DFT results

- LaNiTeO6 (space group C2, No. 5): r²SCAN+U lanthanum phonon band centre 118 cm-1, nickel phonon band centre 302 cm-1, tellurium phonon band centre 252 cm-1, oxygen phonon band centre 445 cm-1